According to SG4, GeSi (Iba2) has a unit cell volume of 303.4 Å³, a number of formula units Z of 8 and a volume per atom of 18.96 Å³.

At the WC level, HgZnTe2 (P3m1) shows a unit cell volume of 125.4 Å³ and a number of formula units Z of 1.